DFT results

With r²SCAN, we obtain for AlGa<sub>6</sub>Y in P4/mmm a first-neighbor distance r(Ga–Al) of 2.80 Å, a distance between nearest gallium atoms of 2.81 Å and a first-neighbor distance r(Y–Ga) of 3.05 Å.

Calculations on MoF<sub>3</sub> in Pm-3m with r²SCAN+U yield a first-neighbor distance r(Mo–F) of 2.06 Å.

With r²SCAN, we obtain for Ru<sub>2</sub>ScSi in Fm-3m a first-neighbor distance r(Ru–Si) of 2.63 Å and a first-neighbor distance r(Sc–Ru) of 2.63 Å.

With r²SCAN+rVV10, we obtain for C<sub>14</sub>H<sub>18</sub>Cl<sub>2</sub>N<sub>2</sub>Pt in P2<sub>1</sub>/c a first-neighbor distance r(H–C) of 1.08 Å, a first-neighbor distance r(N–C) of 1.34 Å, a distance between nearest carbon atoms of 1.38 Å, a first-neighbor distance r(N–Pt) of 2.02 Å and a first-neighbor distance r(Pt–Cl) of 2.31 Å.